Calculated properties

crystal, symmetry, functional, remark, result
"amorphous AlSiOxNy (Al:Si = 72:28, O:N = 60:40)", -, r2SCAN+rVV10, a learned potential made the glass, density 3.06 g/cm³
BiInTeS2, Pm, rVV10, -, density 6.070 g/cm³; mean distance to the nearest neighbour 2.766 Å; lattice constant a 7.160 Å; lattice constant b 4.059 Å; lattice constant c 9.893 Å; β of the conventional cell 101.1 °